First-principles data

[r2SCAN meta-GGA] monoclinic KAs₂ (C2/m, monoclinic): total spin moment per formula unit = 0.00 μB
[r2SCAN+U+rVV10] tetragonal MgCoO₂ (P4/mmm, tetragonal): magnetic moment = 0.00 μB/formula unit
[r2SCAN+D4] tetragonal Zr₂Ga (I4/mcm, tetragonal): magnetic moment = 0.00 μB per formula unit
[r2SCAN meta-GGA] tetragonal Nb₅C₄ (I4/m, tetragonal): net moment per formula unit = 0.00 μB
[rev-vdW-DF2] rhombohedral BiAsTeSe₂ (R3m, rhombohedral): magnetic moment = 0.00 μB per formula unit
[r2SCAN meta-GGA] trigonal Sc₁₅VC₈ (P3m1, trigonal): total magnetic moment per formula unit = 1.75 μB
[PBEsol+SOC] monoclinic Co₂PdPtNi₅ (Cm, monoclinic) (remark: another spin order may be lower): total magnetic moment per formula unit = 7.54 μB
[r2SCAN+rVV10] orthorhombic BiGaO₂(CO₃) (Pbcm, orthorhombic): net magnetic moment = 0.00 μB per formula unit
[BEEF-vdW] high-temperature tetragonal La₂NiO₄ (remark: not the ground state): total spin moment per formula unit = 1.25 μB
[r2SCAN+U] orthorhombic K₂FeGeO₄ (Pca2₁, orthorhombic) (remark: the magnetic order is undecided): total magnetization = 0.00 μB per formula unit
[DFT-LDA] tetragonal CrSi₂ (chromium disilicide) (P4/mmm, tetragonal) (remark: not the ground state): net magnetic moment = 0.99 μB per formula unit
[PBE+U] Gd2FeRh5B2 (P4/mbm) (remark: another spin order may be lower): total spin moment = 10.17 μB per formula unit
[r2SCAN+rVV10] PbBr (I4/mmm): net magnetic moment = 0.00 μB per formula unit
[HSEsol] tetragonal GdRh₂Si₂ (I4/mmm, tetragonal) (remark: in its own antiferromagnetic order): total magnetic moment = 0.00 μB/formula unit
[DFT-LDA] monoclinic NbCo₄Mo (C2/m, monoclinic) (remark: another spin order may be lower): total spin moment = 2.25 μB per formula unit
[r2SCAN meta-GGA] cubic Tl₃TaSe₄ (thallium tantalum selenide) (I4̄3m, cubic): magnetic moment per formula unit = 0.00 μB
[optB86b-vdW] rhombohedral BN (boron nitride) (R3̄m, rhombohedral): total magnetization = 0.00 μB per formula unit
[r2SCAN meta-GGA] trigonal Cs₂NaVI₆ (P3̄m1, trigonal) (remark: another spin order may be lower): net magnetic moment = 2.0 μB/formula unit
[r2SCAN meta-GGA] Cu4TeS3 (P3m1): magnetic moment per formula unit = 0.00 μB
[r2SCAN meta-GGA] orthorhombic Pd₂IrAsTe₂ (Pnma, orthorhombic): total magnetic moment per formula unit = 0.00 μB
[PBE+U] monoclinic LiCu₂NiF₇ (C2/c, monoclinic): net moment = 0.00 μB/formula unit
[revPBE] trigonal YMn₂Sb₂ (P3̄m1, trigonal): total magnetic moment per formula unit = 0.00 μB
[vdW-DF-cx] tellurantimony (antimony telluride): magnetic moment = 0.00 μB per formula unit
[GGA-PBEsol] orthorhombic Co₄Pd₃Ir (Immm, orthorhombic) (remark: another spin order may be lower): magnetic moment = 8.58 μB per formula unit
[r2SCAN meta-GGA] CaYIr4 (F-43m): magnetic moment per formula unit = 0.00 μB
[r2SCAN+rVV10] C20H28CuNa2O26 (C2/m): total magnetic moment = 1.00 μB per formula unit
[r2SCAN+rVV10] Cs3Fe2Br9 (P63/mmc): total spin moment per formula unit = 0.00 μB
[r2SCAN+rVV10] rhombohedral Ag₃RuS₈ (R3̄, rhombohedral): net magnetic moment = 0.00 μB/formula unit
[r2SCAN meta-GGA] rhombohedral Na₂Al₂O(BO₃)₂ (R3, rhombohedral): total magnetic moment = 0.00 μB/formula unit
[r2SCAN meta-GGA] tetragonal NbV₃Cr₄ (P4/mmm, tetragonal): total magnetic moment per formula unit = 2.91 μB
[r2SCAN+rVV10] rhombohedral Mg₃MoO₆ (R3̄, rhombohedral): net moment per formula unit = 0.00 μB
[r2SCAN meta-GGA] cubic Pb₂LuTaO₆ (lead lutetium tantalate) (Fm3̄m, cubic): total spin moment per formula unit = 0.00 μB